{"compound": "spinel Yb2CdS4", "method": "DFT-PBE", "formation energy [eV per atom]": -1.36}
{"compound": "tetragonal Y3RuAg2", "space_group": "P4/mmm", "method": "DFT (r2SCAN)", "formation energy [eV per atom]": -0.36}
{"compound": "trigonal Y11Ti9N20", "space_group": "P3", "system": "no spin", "method": "DFT (r2SCAN)", "formation energy [eV per atom]": -1.83}
{"compound": "rhombohedral Ca3SnI8", "space_group": "R-3m", "method": "r2SCAN+rVV10", "formation energy [eV per atom]": -1.52}
{"compound": "monoclinic Ag2Au4Zn5", "space_group": "P2/m", "method": "DFT (r2SCAN)", "formation energy [eV per atom]": -0.13}
{"compound": "V3Tc2MnRu2", "space_group": "Fmmm", "method": "r2SCAN+rVV10", "formation energy [eV per atom]": -0.34}
{"compound": "rhombohedral Ca2CoRh3", "space_group": "R-3m", "method": "DFT (LDA)", "remark": "doubtful: it includes the strain energy of another functional's geometry", "formation energy [eV per atom]": -0.31}
{"compound": "HfRh3", "space_group": "Pm-3m", "method": "r2SCAN, corrected for spin-orbit coupling", "formation energy [eV per atom]": -0.78}